Formula & Space group & Functional & Result \\
\hline
rhombohedral CaGeSi & R$\bar{3}$m & r²SCAN & unscreened free-electron (Drude) plasma energy 1.95 eV; lowest of the three principal unscreened plasma energies 1.68 eV; lowest plasmon frequency 0.64 eV; interband transition threshold 0.80 eV; extent of the optically clear region above the plasmon energy 0.16 eV; total solar absorptance of an opaque surface 60 % \\
tetragonal Pd$_3$IrCa$_2$Sb$_4$ & P$\bar{4}$m2 & r²SCAN & unscreened free-electron (Drude) plasma energy 3.94 eV; lowest of the three principal unscreened plasma energies 2.93 eV; lowest plasmon frequency 13.79 eV; −ε$_1$/ε$_2$ at 633 nm 0.73; total solar absorptance of an opaque surface 41 %; T$_{vis}$ of a 10 nm film 50 % \\
ZrFePt2 & I4/mmm & r²SCAN & unscreened free-electron (Drude) plasma energy 4.91 eV; lowest of the three principal unscreened plasma energies 4.54 eV; lowest plasmon frequency 13.34 eV; total solar absorptance of an opaque surface 45 %; T$_{vis}$ of a 10 nm film 18 %; width of the hyperbolic region 0.00 eV \\
rhombohedral Ni$_9$Ta$_2$La & R$\bar{3}$m & r²SCAN & unscreened free-electron (Drude) plasma energy 2.56 eV; lowest of the three principal unscreened plasma energies 2.41 eV; lowest plasmon frequency 14.03 eV; −ε$_1$/ε$_2$ at 633 nm 0.39; total solar absorptance of an opaque surface 32 %; T$_{vis}$ of a 10 nm film 16 % \\